DFT results

formula	space group	method	result
Sr2SnRuO6	Fm-3m	r²SCAN	cell volume V 514.4 Å³; number of atoms in the cell 40; volume per atom 12.86 Å³
Nb₆FePd	Pm-3	r²SCAN	unit cell volume 133.7 Å³; number of atoms in the cell 8